Simulation summary

With r2SCAN+D3(BJ), we obtain for a neutral missing S atom (next to 1 Mo and 2 W) in WMoS4 [Pmma, No. 51] (supercell size: 24 atoms) an average outward displacement of the defect's nearest neighbors of -0.034 Å and a maximum displacement of a host atom from its unrelaxed position of 0.045 Å.
Calculations on a neutral missing Ge atom in SnGeO4 [I-4m2, No. 119] (supercell size: 30 atoms) with PBE yield an average outward displacement of the defect's nearest neighbors of 0.141 Å and a maximum displacement of a host atom from its unrelaxed position of 0.796 Å.